Computed values

[HISS] Cd3Mn3Se4Te2 (P3m1, no. 156) (remark: not the ground state): theoretical VBM–CBM gap = 1.13 eV
[rSCAN] Ge2N2O (Cmc21, no. 36), [100], [010] shear strain component = +2.25%: theoretical VBM–CBM gap = 3.46 eV